DFT results

[DFT-PBEsol] tetragonal CuCl (copper(I) chloride) (space group I4_1/amd): volume of the unit cell (Z = 8) = 323.4 Å³
[DFT-r2SCAN] NiPtS2 (space group P42/m): unit cell volume = 254.6 Å³, number of atoms in the cell = 16
[DFT-HSE06] InGa3P2Bi2 (space group Amm2): volume of the conventional unit cell = 433.7 Å³, number of atoms in the cell = 16
[DFT-PBE] tetragonal SmRuSi (space group P4/nmm): conventional cell volume (6 atoms) = 120.9 Å³
[DFT (LDA)] tetragonal ZrTi2ZnIn2 (space group I4/mmm): conventional cell volume (Z = 4) = 424.3 Å³
[r²SCAN+rVV10] hexagonal HgNb8P4Se8 (space group P-6m2): unit cell volume (Z = 1) = 434.5 Å³
[r²SCAN+rVV10] CsAgSiCl6 (space group P21): cell volume = 503.5 Å³, number of formula units Z = 2
[SevenNet-l3i5+D3(BJ) (machine-learned potential)] monoclinic HfSi3O8 (space group C2): unit cell volume = 414.2 Å³, number of atoms in the cell = 24
[DFT-r2SCAN] cubic LuMgAu2 (space group Fm-3m): conventional cell volume = 313.8 Å³, number of atoms in the cell = 16
[DFT-PBEsol] trigonal Hf3B2N (space group P-3m1): unit-cell volume (Z = 1) = 76.90 Å³
[DFT-PBEsol] Ga2Al3Sb5 (space group Imm2): unit cell volume = 580.7 Å³, number of formula units Z = 2
[DFT-r2SCAN] monoclinic Pd3Te2 (space group P2_1/m): cell volume V = 215.0 Å³, number of formula units Z = 2